crystal; symmetry; case; functional; remark; result
Li4UO5; I4/m, no. 87; O interstitial (O_i); DFT-HSE06; -; "ε(+/2+) − Ev 0.27 eV; Ec − ε(+/2+) 3.76 eV; ε(0/+) − Ev 0.65 eV; Ec − ε(0/+) 3.38 eV; ε(2−/0) − Ev 3.19 eV; Ec − ε(2−/0) 0.84 eV"
monoclinic HfO2; P21/c; La on Hf's site next to interstitial Li; PBE0; "some electrons of La_Hf–Li_i(-1) may be the host's own; some electrons of La_Hf–Li_i(-2) may be the host's own"; ε(2−/−) − Ev 5.99 eV
ScIn(BO3)2; R-3, no. 148; N-on-O substitution (N_O); DFT-HSE06; further charges may be stable; "ε(−/0) − Ev 2.81 eV; Ec − ε(−/0) 3.17 eV"
Li2CN2; I4/mmm; Pr on Li's site; DFT-HSE06; 4f levels left out; "ε(+/2+) − Ev 2.61 eV; Ec − ε(+/2+) 2.28 eV; ε(0/+) − Ev 3.03 eV; Ec − ε(0/+) 1.86 eV; ε(−/0) − Ev 4.82 eV; Ec − ε(−/0) 0.07 eV"
BaNiO2; Cmcm, no. 63; N-on-O substitution (N_O); DFT-HSE06; -; "ε(−/0) − Ev 1.35 eV; Ec − ε(−/0) 1.33 eV"
Na5Nd4Si4O16F; I-4, no. 82; P-on-Si substitution (P_Si); DD-RSH-CAM; 4f levels left out; "ε(−/+) − Ev 7.29 eV; Ec − ε(−/+) 1.15 eV"
4H-SiC; -; B-on-Si substitution paired with a Si-site vacancy (B_Si–V_Si); DFT-r2SCAN; "B_Si–v_Si(-4) may not be converged; B_Si–v_Si can rearrange into a lower defect"; ε(4−/3−) − Ev 2.66 eV
2H-MoSeS; P63mc; Re on Mo's site; r2SCAN+rVV10 with HSE06 band edges; -; "ε(0/+) − Ev 0.96 eV; Ec − ε(0/+) 0.40 eV; ε(−/0) − Ev 1.35 eV; Ec − ε(−/0) 0.01 eV"
MgGa2SiAs4; I-42m; interstitial H; DFT-HSE06; -; "ε(−/+) − Ev 1.00 eV; Ec − ε(−/+) 0.55 eV"
pyrite-type SnO2; Pa-3; Sn vacancy; r2SCAN with HSE06 band edges; further charges may be stable; "ε(3+/4+) − Ev 1.04 eV; Ec − ε(3+/4+) 1.53 eV; ε(2+/3+) − Ev 1.27 eV; Ec − ε(2+/3+) 1.30 eV; ε(0/2+) − Ev 1.54 eV; Ec − ε(0/2+) 1.03 eV"
Sr5SeS4; C2/m, no. 12; S interstitial (S_i); r2SCAN+rVV10 with HSE06 band edges; -; "ε(+/2+) − Ev 0.23 eV; Ec − ε(+/2+) 3.06 eV; ε(0/+) − Ev 0.28 eV; Ec − ε(0/+) 3.01 eV; ε(2−/0) − Ev 3.02 eV; Ec − ε(2−/0) 0.27 eV"
Ag2CdSnSe2S2; Fmm2, no. 42; N-on-Se substitution (N_Se); DFT-HSE06; -; "ε(−/0) − Ev 0.47 eV; Ec − ε(−/0) 0.43 eV"
AlSiP; P3m1; S on P's site, site 1b at 1/3 2/3 0.09; DFT-HSE06; -; "ε(0/+) − Ev 1.61 eV; Ec − ε(0/+) 0.04 eV"
Cd4BeSe5; I-4, no. 82; Li-on-Cd substitution (Li_Cd); DFT-HSE06; further charges may be stable; "ε(−/+) − Ev 0.19 eV; Ec − ε(−/+) 1.78 eV"
Tm4O4(BO3)Cl; P21/c, no. 14; Zr-on-Tm substitution (Zr_Tm), 4e (0.07, 0.62, 0.41); DFT-HSE06; 4f levels left out; "ε(3−/2−) − Ev 6.20 eV; Ec − ε(3−/2−) 0.33 eV"
wolframite-type ScNbO4; -; Zr-on-Sc substitution (Zr_Sc); r2SCAN with HSE06 band edges; further charges may be stable; ε(0/+) − Ev 4.44 eV
CaIn2O4; Fd-3m, no. 227; N-on-O substitution (N_O); DFT-HSE06; -; "ε(+/3+) − Ev 0.35 eV; Ec − ε(+/3+) 3.21 eV; ε(0/+) − Ev 0.96 eV; Ec − ε(0/+) 2.60 eV; ε(−/0) − Ev 2.15 eV; Ec − ε(−/0) 1.41 eV"
BiO(IO3); Pca21, no. 29; H interstitial defect (H_i); DFT-HSE06; -; "ε(−/+) − Ev 2.45 eV; Ec − ε(−/+) 1.09 eV"
La3InO6; Cmc21, no. 36; O-site vacancy (V_O), Wyckoff site 8b, x = 0.16, y = 0.01, z = 0.27; DFT-HSE06; further charges may be stable; "ε(+/2+) − Ev 3.54 eV; Ec − ε(+/2+) 0.74 eV; ε(0/+) − Ev 3.63 eV; Ec − ε(0/+) 0.65 eV"
Sn(SO3)2; P21/c, no. 14; O-site vacancy (V_O), 4e (0.27, 0.16, 0.21); DFT-HSE06; -; "ε(2−/−) − Ev 3.56 eV; Ec − ε(2−/−) 0.82 eV"
Li4InAsO6; C2, no. 5; In-site vacancy (V_In); DFT-HSE06; further charges may be stable; "ε(+/2+) − Ev 1.20 eV; Ec − ε(+/2+) 3.69 eV; ε(0/+) − Ev 1.46 eV; Ec − ε(0/+) 3.44 eV; ε(3−/0) − Ev 1.81 eV; Ec − ε(3−/0) 3.08 eV"
monoclinic ZrO2; -; Sr-on-Zr substitution paired with a Sr-on-Zr substitution (Sr_Zr–Sr_Zr); DFT-HSE06; the host may rearrange around Sr_Zr–Sr_Zr(-2); "ε(4−/2−) − Ev 2.08 eV; Ec − ε(4−/2−) 3.13 eV"
RhSF; P3m1, no. 156; P-on-S substitution (P_S); DFT-HSE06; -; "ε(0/+) − Ev 0.10 eV; Ec − ε(0/+) 1.95 eV; ε(−/0) − Ev 1.07 eV; Ec − ε(−/0) 0.98 eV"
GaAl2Sb3; Cc, no. 9; Ga-site vacancy (V_Ga); DFT-HSE06; further charges may be stable; "ε(−/+) − Ev 0.30 eV; Ec − ε(−/+) 1.29 eV"
orthorhombic GeS; Pnma; Sm on Ge's site; r2SCAN+rVV10 with HSE06 band edges; "further charges may be stable; 4f levels left out"; "ε(0/+) − Ev 1.66 eV; Ec − ε(0/+) 0.03 eV"
AgZnPS4; Pna21, no. 33; S interstitial (S_i); DD-RSH-CAM; -; "ε(2−/0) − Ev 3.08 eV; Ec − ε(2−/0) 0.84 eV"
As2Se3; C2/m; O on Se's site, site 4i at 0.27 0 0.33; DFT-HSE06; -; "ε(2−/0) − Ev 0.72 eV; Ec − ε(2−/0) 0.28 eV"
tetragonal PbTiO3; P4mm; Tb on Pb's site; r2SCAN with HSE06 band edges; "further charges may be stable; 4f levels left out"; "ε(0/+) − Ev 3.01 eV; Ec − ε(0/+) 0.05 eV"
BaZrF6; Cmme, no. 67; Zr interstitial (Zr_i); DFT-HSE06; -; "ε(3+/4+) − Ev 5.05 eV; Ec − ε(3+/4+) 3.67 eV; ε(0/+) − Ev 7.61 eV; Ec − ε(0/+) 1.11 eV"
Na2Se3; Pnma, no. 62; Sb-on-Se substitution (Sb_Se), Wyckoff 4c, x = 0.38, y = 0.25, z = 0.2; r2SCAN with HSE06 band edges; -; "ε(0/+) − Ev 0.36 eV; Ec − ε(0/+) 1.03 eV; ε(−/0) − Ev 1.21 eV; Ec − ε(−/0) 0.18 eV"
diamond cubic Si; -; S on a lattice site paired with Se on a lattice site (S_Si–Se_Si); DFT-HSE06; -; "ε(+/2+) − Ev 0.77 eV; Ec − ε(+/2+) 0.37 eV; ε(0/+) − Ev 1.01 eV; Ec − ε(0/+) 0.13 eV"
MgCdSe2; P3m1, no. 156; F-on-Se substitution (F_Se), 1b site (1/3, 2/3, 0.11); r2SCAN+rVV10 with HSE06 band edges; further charges may be stable; "ε(−/+) − Ev 1.99 eV; Ec − ε(−/+) 0.37 eV"